r2SCAN meta-GGA gives LaRuIn (C2/m) a nearest neighbours (Ru–Ru) of 2.39 Å, a nearest neighbours (Ru–In) of 2.84 Å and a nearest neighbours (La–Ru) of 2.88 Å. r2SCAN meta-GGA gives Li6AmO6 (R-3m) a nearest neighbours (Li–O) of 1.94 Å and a nearest neighbours (Am–O) of 2.08 Å. r2SCAN meta-GGA gives Co₂NiCu (R3m) a nearest neighbours (Co–Co) of 2.43 Å, a nearest neighbours (Co–Ni) of 2.47 Å and a nearest neighbours (Cu–Cu) of 2.48 Å. r²SCAN+U gives BaFePuO6 (P-31c) a nearest neighbours (Pu–O) of 2.00 Å, a nearest neighbours (Fe–O) of 2.03 Å and a nearest neighbours (Ba–O) of 2.69 Å.